Simulation summary

r2SCAN+rVV10 run on Cs₂BiInCl₆ [P2₁/c] finished: electric field gradient Vzz at Cs = 2.88 ×10²¹ V/m², Cs quadrupolar asymmetry parameter ηQ = 0.55, magnitude of CQ(Cs) = 0.239 MHz, highest Cs NQR frequency = 0.050 MHz, electric field gradient Vzz at Bi = -1.81 ×10²¹ V/m², Bi quadrupolar asymmetry parameter ηQ = 0.33
r²SCAN run on NiSiAsP₂ [Cm] finished: electric field gradient Vzz at As = 10.3 ×10²¹ V/m², As quadrupolar asymmetry parameter ηQ = 0.37, magnitude of CQ(As) = 77.4 MHz, highest As NQR frequency = 39.6 MHz
r²SCAN run on La6MgRu2 [C2/m] finished: electric field gradient Vzz at Mg = -0.97 ×10²¹ V/m², Mg quadrupolar asymmetry parameter ηQ = 0.57, magnitude of CQ(Mg) = 4.65 MHz, highest Mg NQR frequency = 1.32 MHz, electric field gradient Vzz at Ru = 20.2 ×10²¹ V/m², Ru quadrupolar asymmetry parameter ηQ = 0.05
r2SCAN+U run on KNi₄(PO₄)₃ [Pnnm] finished: electric field gradient Vzz at K = 2.60 ×10²¹ V/m², K quadrupolar asymmetry parameter ηQ = 0.63, magnitude of CQ(K) = 3.80 MHz, highest K NQR frequency = 2.02 MHz